Computed values

[HSE06] MgAg2GeTe4 (Ama2): relative energy vs. I-42m ordering = -5.180 meV per atom
[SCAN] MgTl2HfTe4 (P4/nbm) (remark: doubtful: it includes the strain energy of another functional's geometry): relative energy vs. I-42m ordering = 4.580 meV per atom